Computed values

r2SCAN+rVV10 predicts that BaSe2 in I4/mcm has a volume of the unit cell of 373.7 Å³ and a number of formula units Z of 4. SOGGA gives Cd2Zn3Se3Te2 in R3m a cell volume V (hexagonal axes) of 797.2 Å³ and a number of atoms in the cell of 30. PET-OMAD-S (machine-learned potential) predicts that ordered Mg0.5Zn0.5O in P-6m2 has a unit cell volume of 44.74 Å³, a number of atoms in the cell of 4 and a volume per atom of 11.19 Å³. DFT (PBE) gives Si(CN2)2 in P-4n2 a cell volume V (14 atoms) of 282.5 Å³. DFT (r2SCAN) gives ordered CdTe0.5Se0.5 in P-4m2 a unit-cell volume (4 atoms) of 127.9 Å³ and a volume per atom of 31.98 Å³. MACE-MPA-0+D3(BJ) (machine-learned potential) gives YSc2In2N5 in Immm a unit cell volume of 248.8 Å³ and a number of formula units Z of 2. vdW-DF-cx gives Cs2HfBrCl4I in I4mm a unit cell volume of 610.4 Å³, a number of atoms in the cell of 18 and a volume per atom of 33.91 Å³. DFT (PBE) gives In2O3 in C2/m a cell volume V (Z = 4) of 288.9 Å³ and a volume per atom of 14.44 Å³. DFT (r2SCAN) predicts that BaBiO2Cl in Cmcm has a conventional cell volume of 441.8 Å³ and a number of atoms in the cell of 20. GAM predicts that Ba3SnTe4 in Pmm2 has a cell volume V of 360.1 Å³ and a number of formula units Z of 1. DFT (r2SCAN) predicts that LaBiAl2O6 in P-3m1 has a conventional cell volume (10 atoms) of 131.9 Å³. optPBE-vdW gives Y5P in R-3m a cell volume V (hexagonal axes, Z = 3) of 549.3 Å³. OFR2 predicts that HfZr5N6 in P4/mmm has a unit cell volume (12 atoms) of 142.1 Å³. DFT (PBE) predicts that MgZnSe2 in P3m1 has a unit cell volume of 101.0 Å³, a number of formula units Z of 1 and a volume per atom of 25.25 Å³. SevenNet-0 (machine-learned potential) predicts that Hg4SSe3 in Pm has a unit cell volume of 239.1 Å³ and a number of formula units Z of 1. PET-OMat-S (machine-learned potential) predicts that GaAlNAs in Cc has a cell volume (Z = 4) of 260.6 Å³. DFT (PBE) predicts that RbLa(CO3)2 in Pmc21 has a unit cell volume of 302.4 Å³ and a number of formula units Z of 2. r2SCAN+rVV10 gives K2TlGeBr5 in Cmc21 a volume of the conventional unit cell of 1165 Å³ and a number of atoms in the cell of 36. DFT (LDA) predicts that TiPd2 in Immm (remark: doubtful: it relaxed to a cell whose proportions differ from the given one's by over 8%) has a unit cell volume of 86.29 Å³, a number of formula units Z of 2 and a volume per atom of 14.38 Å³. r2SCAN+U predicts that Cs2RbFeF6 in Fm-3m has a cell volume V of 786.0 Å³ and a number of atoms in the cell of 40. DFT (r2SCAN) gives ZrTa2Mn3 in P4/mmm a unit cell volume of 88.26 Å³ and a number of formula units Z of 1. DFT (PBEsol) gives RuSi in P4/nmm a unit cell volume (Z = 2) of 52.14 Å³ and a volume per atom of 13.03 Å³. PET-OMAD-S (machine-learned potential) gives Ta2Si in I4/mcm a cell volume of 189.8 Å³ and a number of formula units Z of 4. BEEF-vdW predicts that LiSrAlF6 in P-31c has a cell volume of 242.8 Å³ and a number of atoms in the cell of 18.